InCuSn2 (P4/mmm)
functional: OFR2
volume of the unit cell (Z = 1): 88.30 Å³
volume per atom: 22.08 Å³

AlIrTiCa (P4/nmm)
functional: r2SCAN meta-GGA
unit cell volume: 138.7 Å³
number of atoms in the cell: 8